Simulation summary

HoAgO2 [R-3m] was studied in r²SCAN, where its V/N equals 16.2 Å³ per atom.
Within AM05, half-Heusler ZrPtPb is found to have a V/N of 22.2 Å³ per atom.
Within SOGGA, Ag<sub>2</sub>SnSe<sub>2</sub>Te [Cmc2<sub>1</sub>] is found to have a V/N of 28.3 Å³ per atom.
Within r²SCAN+rVV10, Tl<sub>2</sub>In<sub>2</sub>Ga<sub>2</sub>Te<sub>9</sub> [P-4] is found to have a V/N of 32.6 Å³ per atom.
Gd<sub>14</sub>Cu<sub>13</sub>AuO<sub>42</sub> [R-3] was studied in r²SCAN, where its V/N equals 11.0 Å³ per atom.
Within r²SCAN, CaSF [Cmce] is found to have a V/N of 17.2 Å³ per atom.
Sc<sub>15</sub>In<sub>16</sub>HfS<sub>48</sub> [P1] was studied in HSE06+D3, where its V/N equals 22.3 Å³ per atom.
Within r²SCAN, RbKAgF4 [Cmcm, #63] is found to have a V/N of 18.4 Å³ per atom.